Calculated properties

formula  space group  method  remark  result
BaSr2Ag3O6 (barium strontium silver oxide)  C2/m  SevenNet-l3i5 (machine-learned potential)  -  cell volume 389.8 Å³; number of atoms in the cell 24
MgPd4Pt  Cmmm  r²SCAN  -  cell volume (Z = 2) 180.7 Å³
Sr2CdSe3 (strontium cadmium selenide)  Immm  TM  -  cell volume 333.4 Å³; number of atoms in the cell 12
AgCuCdGeSe3S  P1  r²SCAN+rVV10  -  cell volume 187.1 Å³; number of atoms in the cell 8
niobium tetrabromide (NbBr4)  C2/m  r²SCAN+rVV10  -  cell volume (Z = 4) 576.0 Å³; volume per atom 28.80 Å³
Ca2PtRh3  R-3m  r²SCAN  -  cell volume (hexagonal axes) 320.6 Å³; number of atoms in the cell 18; volume per atom 17.81 Å³
Rb2Ca3Si4Te4O24  R-3  r²SCAN+rVV10  -  cell volume (hexagonal axes, Z = 3) 1380 Å³
Ta2NbP3 (tantalum niobium phosphide)  P3m1  PET-OMat-S (machine-learned potential)  doubtful: it relaxed to a cell whose proportions differ from the given one's by over 8%  cell volume 230.6 Å³; number of atoms in the cell 12
Ag4CdFe2HfO8  C2/m  r²SCAN  -  cell volume (32 atoms) 437.8 Å³; volume per atom 13.68 Å³
TaIr3O8 (tantalum iridium oxide)  R-3  r²SCAN  -  cell volume (hexagonal axes) 358.9 Å³; number of formula units Z 3
ArTl2ThN2  R-3m  r²SCAN+rVV10  -  cell volume (hexagonal axes) 447.3 Å³; number of atoms in the cell 18
TaWMo2Ge4Si4  Imm2  GGA-PBE  -  cell volume (24 atoms) 354.8 Å³
intermetallic CrMnFe2  P4mm  r²SCAN  -  cell volume 49.80 Å³; number of atoms in the cell 4
4H-SiC  P63mc  DFT-LDA  -  cell volume (8 atoms) 80.93 Å³
Cs2BaMnBr6  P-3m1  PET-OMat-S (machine-learned potential)  -  cell volume (Z = 1) 442.8 Å³
Ca2Ag2ZrSe4S  Cm  SevenNet-0 (machine-learned potential)  -  cell volume 477.9 Å³; number of formula units Z 2
strontium aluminate (SrAl2O4)  P2_1/m  r²SCAN  -  cell volume 155.1 Å³; number of formula units Z 2
intermetallic TaNi3  Fm-3m  EAM (force field)  -  cell volume 193.7 Å³; number of atoms in the cell 16
MgHf3N (magnesium hafnium nitride)  Pm-3m  vdW-DF  -  cell volume (5 atoms) 91.52 Å³
CuHgBe2GaTe5  P2_1  r²SCAN+rVV10  -  cell volume (40 atoms) 1054 Å³
LaZnGe (lanthanum zinc germanide)  I-4m2  MACE-MPA-0 (machine-learned potential)  -  cell volume (Z = 4) 281.4 Å³
Cs2Na2OIBr  I4mm  r²SCAN  -  cell volume 459.2 Å³; number of atoms in the cell 14
intermetallic Ag2Ga4Al3  C2/m  r²SCAN  -  cell volume 321.3 Å³; number of formula units Z 2
In3Ga4Ge2 (indium gallium germanide)  P-62m  r²SCAN  -  cell volume (9 atoms) 192.0 Å³; volume per atom 21.33 Å³
AgZr3  P-6m2  GGA-PBEsol  -  cell volume 83.66 Å³; number of atoms in the cell 4
CuZn5O6 (copper zinc oxide)  P3m1  GGA-PBEsol  -  cell volume 140.1 Å³; number of formula units Z 1; volume per atom 11.67 Å³
Dy2FeN3  Immm  GGA-PBEsol  -  cell volume 146.3 Å³; number of formula units Z 2
YAB (YAl3(BO3)4)  R32  PBE+D3  -  cell volume (hexagonal axes) 545.4 Å³; number of formula units Z 3
Sr4Hf3O10  Cmce  r²SCAN  -  cell volume (Z = 4) 972.4 Å³; volume per atom 14.30 Å³
Rb2YbTe2  Ibam  r²SCAN+rVV10  -  cell volume 892.6 Å³; number of formula units Z 4
vacancy-ordered double perovskite cesium hexachloroplatinate  Fm-3m  r²SCAN+rVV10  -  cell volume (Z = 4) 1041 Å³
Na2Zn(CO3)2  R-3  r²SCAN  -  cell volume (hexagonal axes, Z = 3) 341.9 Å³